{"compound": "tetragonal ZrNi6Sn", "space_group": "P4/mmm", "method": "r²SCAN", "unscreened free-electron (Drude) plasma energy [eV]": 2.68, "lowest unscreened intraband plasma energy over electric-field directions [eV]": 2.60, "lowest plasmon energy [eV]": 15.39, "Q_LSP (−ε′/ε″) at 633 nm": 0.52, "solar-weighted absorptance of an optically thick sample [%]": 38, "light transmittance τv of a 10 nm layer [%]": 22}
{"compound": "monoclinic Er3Cu4Sn4", "space_group": "C2/m", "method": "r²SCAN", "unscreened free-electron (Drude) plasma energy [eV]": 3.18, "lowest unscreened intraband plasma energy over electric-field directions [eV]": 2.50, "lowest plasmon energy [eV]": 14.40, "solar-weighted absorptance of an optically thick sample [%]": 49, "light transmittance τv of a 10 nm layer [%]": 22, "width of the photon-energy range with hyperbolic dispersion [eV]": 0.00}
{"compound": "tetragonal Rh2PtSn", "space_group": "P4/mmm", "method": "r²SCAN", "unscreened free-electron (Drude) plasma energy [eV]": 4.79, "lowest unscreened intraband plasma energy over electric-field directions [eV]": 4.58, "lowest plasmon energy [eV]": 20.54, "solar-weighted absorptance of an optically thick sample [%]": 39, "light transmittance τv of a 10 nm layer [%]": 14, "width of the photon-energy range with hyperbolic dispersion [eV]": 0.00}
{"compound": "orthorhombic Sr2Mg5Zn5", "space_group": "Pmmm", "method": "r²SCAN", "unscreened free-electron (Drude) plasma energy [eV]": 5.36, "lowest unscreened intraband plasma energy over electric-field directions [eV]": 4.68, "lowest plasmon energy [eV]": 10.71, "Q_LSP (−ε′/ε″) at 633 nm": 0.78, "solar-weighted absorptance of an optically thick sample [%]": 30, "light transmittance τv of a 10 nm layer [%]": 24}